compound & space group & theory & result \\
\hline
Ta2Cu2Si2AsP & P4mm & r²SCAN & volume of the unit cell 116.0 Å³; number of atoms in the cell 8 \\
Sn$_{2}$PbSi (tin lead silicide) & C2/m & LDA & volume of the unit cell (Z = 4) 480.3 Å³; volume per atom 30.02 Å³ \\
YSnSbO6 & P312 & HSE06 & volume of the unit cell 117.2 Å³; number of atoms in the cell 9; volume per atom 13.02 Å³ \\
TaNbMoC$_{2}$ (tantalum niobium molybdenum carbide) & R3m & AM05 & volume of the unit cell (hexagonal axes) 182.5 Å³; number of atoms in the cell 15; volume per atom 12.17 Å³ \\
B20 CoSi & P2$_{1}$3 & r²SCAN & volume of the unit cell (8 atoms) 84.16 Å³ \\
Ta$_{2}$Fe$_{2}$MoNi intermetallic & C2/m & r²SCAN & volume of the unit cell (Z = 2) 166.5 Å³ \\
BiMnO$_{5}$P & P-1 & r2SCAN+U & volume of the unit cell (Z = 2) 210.6 Å³ \\
TaRuNiCu & Pmmm & mBEEF & volume of the unit cell 51.74 Å³; number of formula units Z 1; volume per atom 12.94 Å³ \\
ilmenite CdO$_{3}$Ti & - & HSE06 & volume of the unit cell (hexagonal axes) 353.4 Å³; number of atoms in the cell 30 \\
Nb5Fe & P4/mmm & r²SCAN & volume of the unit cell 101.4 Å³; number of atoms in the cell 6 \\
TiTaAl & P63/mmc & mBEEF & volume of the unit cell 97.26 Å³; number of formula units Z 2; volume per atom 16.21 Å³ \\
HgMgSe$_{2}$ (mercury magnesium selenide) & P6$_{3}$mc & PBEsol & volume of the unit cell 220.7 Å³; number of formula units Z 2 \\
MgMnTe$_{2}$ (magnesium manganese telluride) & Cm & MACE-MPA-0 (machine-learned potential) & volume of the unit cell (8 atoms) 270.9 Å³ \\
tungstenite (S$_{2}$W) & P6$_{3}$/mmc & LDA & volume of the unit cell 102.9 Å³; number of atoms in the cell 6 \\
Ti$_{2}$W intermetallic & P-3m1 & r²SCAN & volume of the unit cell (Z = 1) 49.02 Å³ \\
LaB$_{6}$ (lanthanum boride) & Pm-3m & r2SCAN+rVV10 & volume of the unit cell 71.35 Å³; number of formula units Z 1; volume per atom 10.19 Å³ \\